Calculated properties

1. bixbyite yttrium sesquioxide, Y-vacancy-assisted migration of Y-site Sc, -3 charge state: DFT (r2SCAN) three-dimensional migration energy 2.70 eV, maximum E_saddle among steps that move the dopant 2.70 eV
2. fluorite-type cobalt disilicide in Fm-3m, diffusion of interstitial Si, path: the easiest: r2SCAN on a learned potential's paths migration barrier 2.06 eV
3. zinc-blende boron nitride, diffusion of interstitial S, +2 charge state, unpaired electrons: 2: CCSD(T) embedded in RPA+ (remark: If the spin changes on the way, to 0 unpaired electrons, the barrier in r2SCAN could be as low as 4.10 eV; If the spin changes on the way, to 0 unpaired electrons, the barrier in HSE06 could be as low as 4.08 eV; The program warned of lost_moment; The program warned of embedding_orbital_count_uncertain and lost_moment; this method missed its lab check) three-dimensional diffusion barrier 4.85 eV
4. SnO2 in P42/mnm, Ti migration by the vacancy mechanism, rutile, on Sn's site, paired with a vacancy of Sn, charge -4: DFT (r2SCAN) barrier to migration in the [0 0 1] direction 3.20 eV, maximum E_saddle among steps that move the dopant 2.43 eV, upper bound to the energy barrier for migration in three dimensions 3.64 eV
5. rock-salt magnesium monoxide, diffusion of interstitial As, +3 charge state: hybrid DFT (HSE06) three-dimensional migration energy 1.90 eV
6. zircon-type hafnium(IV) silicate, diffusion of interstitial Ge, neutral: hybrid DFT (HSE06) (remark: The lowest form's or the saddle's largest moves, in the smaller cell and then in HSE06, add up to over 0.8 Å, so HSE06's value is less sure) barrier to migration in the [0 0 1] direction 0.44 eV
7. bulk 2H-moly disulfide, diffusion of interstitial Cu, +1 charge state: DFT (r2SCAN) migration energy in the (0 0 1) plane 0.46 eV
8. ZnSe in F-43m, Si migration by the interstitial mechanism, zinc-blende, charge 0: hybrid DFT (HSE06) three-dimensional migration energy 0.66 eV
9. diamond-cubic germanium, diffusion of interstitial Mn, +1 charge state, unpaired electrons: 4: DFT (r2SCAN) (remark: At the lowest form or the saddle a carrier is only weakly bound, and spreads over much of the supercell) three-dimensional migration energy 0.23 eV
10. ordered ferroelectric Hf0.5Zr0.5O2, diffusion of interstitial As, -1 charge state: DFT (r2SCAN) barrier to migration in the [0 0 1] direction 0.57 eV, (0 1 0) in-plane migration barrier (upper bound) 1.39 eV, upper bound to the energy barrier for migration in three dimensions 2.20 eV
11. diamond-cubic elemental silicon, diffusion of interstitial Cu, neutral, unpaired electrons: 1: DFT (r2SCAN) (remark: At the lowest form or the saddle a carrier is only weakly bound, and spreads over much of the supercell) three-dimensional migration energy 0.18 eV
12. θ-aluminum(III) oxide, diffusion of interstitial Mg, +2 charge state: RPA+ on r2SCAN's orbitals (remark: this method missed its lab check) ΔEm ([0 1 0] direction) 0.54 eV
13. NiSi in Pnma, B migration by the interstitial mechanism, orthorhombic: DFT (r2SCAN) barrier to migration in the [1 0 0] direction 0.94 eV, (0 0 1) in-plane migration barrier (upper bound) 1.08 eV, upper bound to the energy barrier for migration in three dimensions 1.09 eV
14. AlN, Pd migration by the interstitial mechanism, wurtzite, charge 0: RPA+ on r2SCAN's orbitals (remark: this method missed its lab check) diffusion barrier in the (0 0 1) plane 1.18 eV
15. wurtzite zinc monoxide, diffusion of interstitial Ca, +2 charge state: DFT (r2SCAN) (remark: In r2SCAN a form with the displaced host atom further from the guest, or the host further rearranged, lies up to 0.3 eV below the lowest compact form; this method missed its lab check) diffusion barrier in the (0 0 1) plane 0.43 eV
16. orthorhombic Ca6Pd2Bi in Immm, Ca vacancy hopping, path: the easiest: r2SCAN on a learned potential's paths migration barrier 0.68 eV